Task: estimate the DFT (r2SCAN) result for monoclinic GaBaLiN<sub>2</sub> in C2/m.
Answer: shortest Ga–N distance 1.95 Å, shortest Li–N distance 2.01 Å and shortest Ba–N distance 2.74 Å

Task: estimate the r2SCAN+rVV10 result for tetragonal Bi<sub>3</sub>Ba<sub>6</sub>O<sub>2</sub> in I4/mmm.
Answer: shortest Ba–O distance 2.53 Å and shortest Ba–Bi distance 3.60 Å